DFT results

Ta3W2Mo3 in Pmmm by MACE-MPA-0 (machine-learned potential) -> cell volume V (8 atoms) 133.1 Å³, volume per atom 16.64 Å³
Ni₃Pb in Pm3̄m by EAM (force field) -> conventional cell volume 64.18 Å³, number of formula units Z 1
URu₄B in P6/mmm by PBEsol -> unit cell volume 172.7 Å³, number of atoms in the cell 12
MgCdO₂ in P4/mmm by PBEsol -> volume of the unit cell 46.59 Å³, number of formula units Z 1, volume per atom 11.65 Å³
Ti₃Te₂ in I4/mmm by HSE06+D3(BJ) -> unit-cell volume 195.5 Å³, number of atoms in the cell 10
Ba4Zn in Pm-3m by r²SCAN -> unit cell volume (Z = 1) 297.4 Å³, volume per atom 59.47 Å³
PbBi2Te4 in I-4m2 by PBEsol -> cell volume V (Z = 2) 490.1 Å³
WC-type niobium(III) nitride by r²SCAN -> unit cell volume 21.72 Å³, number of formula units Z 1
Rb₂In₂Br₃F₃ in R3m by PBEsol -> cell volume V (hexagonal axes) 811.3 Å³, number of atoms in the cell 30
Sc3HfBi4 in Cmmm by r2SCAN+rVV10 -> unit cell volume (Z = 2) 423.0 Å³
orthorhombic Ti₃Sn by MACE-MPA-0 (machine-learned potential) -> cell volume V 286.9 Å³, number of formula units Z 4
Sr₃NiPtO₆ in R3̄c by r2SCAN+U -> cell volume V (hexagonal axes) 891.7 Å³, number of atoms in the cell 66, volume per atom 13.51 Å³